Computed values

| compound | symmetry | functional | result |
|---|---|---|---|
| Na₂Zn₃(SeO₃)₄ | C2/c, no. 15 | SCAN | unit cell volume (84 atoms) 1176 Å³ |
| GaAlAsSb | Pm, no. 6 | PBE | cell volume (8 atoms) 215.1 Å³ |
| CaCdAsH | P63mc | PBEsol+D3(BJ)-ATM | unit cell volume 149.9 Å³; number of formula units Z 2; volume per atom 18.74 Å³ |
| Ru₃Ni₂Cu | P4mm, no. 99 | PBEsol | unit cell volume 73.07 Å³; number of atoms in the cell 6 |